We ran HSE06 on stannite Cu2CdSiTe4 (space group I-42m) and found that its volume of the unit cell is 452.3 Å³, its number of atoms in the cell is 16 and its volume per atom is 28.27 Å³.
We ran r²SCANh on AlSc4Y7N12 (space group Cm) and found that its cell volume is 633.6 Å³ and its number of formula units Z is 2.
We ran HSE06 on TiZr2Ga2 (space group P4/mbm) and found that its conventional cell volume (Z = 2) is 189.6 Å³.
When Zr2S2SeTe (space group P3m1) is calculated with PBE+D3(BJ), the volume of the unit cell is 147.1 Å³, the number of formula units Z is 1 and the volume per atom is 24.51 Å³.
We ran r2SCAN on CuAg (space group I41/amd) and found that its unit cell volume is 115.5 Å³ and its number of formula units Z is 4.
We ran PET-MAD-S 1.6 (machine-learned potential) on Lu2YFr3S6 (space group C2/m) and found that its cell volume is 701.3 Å³, its number of atoms in the cell is 24 and its volume per atom is 29.22 Å³.
When rhombohedral Bi (space group R-3m) is calculated with revTPSS, the unit cell volume (hexagonal axes) is 208.3 Å³ and the number of atoms in the cell is 6.
We ran PBEsol on FeSi-type AlPt and found that its cell volume V (Z = 4) is 115.4 Å³.
When Cr8InSc7Te8O48 (space group P-1) is calculated with r²SCAN+U, the volume of the conventional unit cell (72 atoms) is 808.6 Å³ and the volume per atom is 11.23 Å³.
We ran PBEsol on InP and found that its cell volume V (Z = 4) is 203.1 Å³.
We ran r²SCAN+rVV10 on Lu8B18O27Cl24 (space group P31m) and found that its volume of the unit cell is 1372 Å³ and its number of formula units Z is 1.
When PbCo2P2 (space group I4/mmm) is calculated with r2SCAN, the volume of the conventional unit cell is 165.2 Å³ and the number of formula units Z is 2.
When Sn3Ag8 (space group C2/m) is calculated with PBEsol, the volume of the conventional unit cell is 406.1 Å³ and the number of atoms in the cell is 22.
We ran r2SCAN on Re2ThSi2 (space group I4/mmm) and found that its unit cell volume is 178.1 Å³, its number of atoms in the cell is 10 and its volume per atom is 17.81 Å³.
When CsRbPb2Cl6 (space group P4/mmm) is calculated with PET-OMAD-S+D3(BJ) (machine-learned potential), the volume of the conventional unit cell is 341.3 Å³, the number of atoms in the cell is 10 and the volume per atom is 34.13 Å³.
We ran r2SCAN on CuZn3Co4V4 (space group I4mm) and found that its unit cell volume (Z = 2) is 287.3 Å³.
We ran PBE on TaNb3N4 (space group Pmm2) and found that its unit cell volume is 87.53 Å³ and its number of formula units Z is 1.
When filled β-cristobalite-type TaCsN2 (space group Fd-3m) is calculated with PBEsol, the cell volume V (Z = 8) is 696.6 Å³.
We ran r2SCAN on Nb4AuCd (space group Cmmm) and found that its unit-cell volume (12 atoms) is 217.6 Å³.
We ran r²SCAN+rVV10 on Bi4As8O17 (space group Pc) and found that its cell volume (Z = 2) is 906.0 Å³.
When Zn2Pt4Ca2Sr3P6 (space group P-3m1) is calculated with r2SCAN, the volume of the unit cell is 353.3 Å³, the number of formula units Z is 1 and the volume per atom is 20.78 Å³.
We ran rev-vdW-DF2 on CdTaI4 (space group C2/m) (remark: doubtful: the cells may be in different spin or electronic states, so their differences needn't come from the stated change) and found that its cell volume (12 atoms) is 413.5 Å³.
When Al2GeSb2 (space group P3m1) is calculated with r²SCAN+rVV10, the conventional cell volume is 2234 Å³, the number of atoms in the cell is 80 and the volume per atom is 27.92 Å³.
We ran revPBE on TaAlPb2O6 (space group Fm-3m) and found that its unit cell volume is 504.8 Å³ and its number of atoms in the cell is 40.